GaGe2V5 (I4/mcm, tetragonal) by r2SCAN => distance to the convex hull 0.0 meV/atom, atomisation energy per atom 4.65 eV/atom, total DOS at the Fermi energy 0.85 per eV per atom, unrenormalized Sommerfeld coefficient γ0 15.92 mJ/(mol K²), density ρ 7.00 g/cc
Y2Sc4Ge3O2 (I4/mmm) by r2SCAN => distance to the convex hull 9 meV/atom, atomisation energy per atom 5.62 eV/atom, total DOS at the Fermi energy 0.47 per eV per atom, unrenormalized Sommerfeld coefficient γ0 12.1 mJ/(mol K²), density ρ 4.87 g/cc
CoNi12V3 (P4/mmm, tetragonal) by r2SCAN => distance to the convex hull 47 meV/atom, atomisation energy per atom 4.78 eV/atom, total DOS at the Fermi energy 0.68 per eV per atom, unrenormalized Sommerfeld coefficient γ0 25.8 mJ/(mol K²), density ρ 8.76 g/cc
Pt9TaTi2 (P4/mmm, tetragonal) by r2SCAN => distance to the convex hull 54 meV/atom, atomisation energy per atom 6.52 eV/atom, total DOS at the Fermi energy 0.61 per eV per atom, unrenormalized Sommerfeld coefficient γ0 17.2 mJ/(mol K²), density ρ 18.41 g/cc, formation energy with SOC -0.799 eV/atom
CoIr2La6Pt (R3, rhombohedral) by r2SCAN => distance to the convex hull 93 meV/atom, atomisation energy per atom 5.42 eV/atom, total DOS at the Fermi energy 0.67 per eV per atom, unrenormalized Sommerfeld coefficient γ0 15.9 mJ/(mol K²), density ρ 8.25 g/cc, formation energy with SOC -0.565 eV/atom
Fe3Si (Fm-3m) by r2SCAN => distance to the convex hull 15 meV/atom, atomisation energy per atom 4.87 eV/atom, total DOS at the Fermi energy 0.69 per eV per atom, unrenormalized Sommerfeld coefficient γ0 6.48 mJ/(mol K²), density ρ 7.31 g/cc [observed: density = 7.182 g/cm³ (D0_3, X-ray)]
La2Ru2Si (C2/c, monoclinic) by r2SCAN => distance to the convex hull 82 meV/atom, atomisation energy per atom 5.56 eV/atom, total DOS at the Fermi energy 0.60 per eV per atom, unrenormalized Sommerfeld coefficient γ0 7.10 mJ/(mol K²), density ρ 7.81 g/cc
BaPd2Se4Sn (I-42m, tetragonal) by r²SCAN+rVV10 => distance to the convex hull 113 meV/atom, atomisation energy per atom 4.01 eV/atom, total DOS at the Fermi energy 0.19 per eV per atom, unrenormalized Sommerfeld coefficient γ0 3.60 mJ/(mol K²), density ρ 6.39 g/cc, formation energy with SOC -0.834 eV/atom
Al4Sr5 (C2/m, monoclinic) by r2SCAN => distance to the convex hull 64 meV/atom, atomisation energy per atom 2.76 eV/atom, total DOS at the Fermi energy 0.67 per eV per atom, unrenormalized Sommerfeld coefficient γ0 14.31 mJ/(mol K²), density ρ 2.88 g/cc
MoPt6Ga (P4/mmm) by r2SCAN => distance to the convex hull 49 meV/atom, atomisation energy per atom 5.67 eV/atom, total DOS at the Fermi energy 0.53 per eV per atom, unrenormalized Sommerfeld coefficient γ0 9.92 mJ/(mol K²), density ρ 18.3 g/cc, formation energy with SOC -0.330 eV/atom
FePdPt (C2/c) by r2SCAN => distance to the convex hull 31 meV/atom, atomisation energy per atom 5.04 eV/atom, total DOS at the Fermi energy 0.52 per eV per atom, unrenormalized Sommerfeld coefficient γ0 3.69 mJ/(mol K²), density ρ 13.81 g/cc, formation energy with SOC -0.215 eV/atom
GaInMg2Zn (P21/m, monoclinic) by r2SCAN => distance to the convex hull 65 meV/atom, atomisation energy per atom 2.12 eV/atom, total DOS at the Fermi energy 0.31 per eV per atom, unrenormalized Sommerfeld coefficient γ0 3.65 mJ/(mol K²), density ρ 4.82 g/cc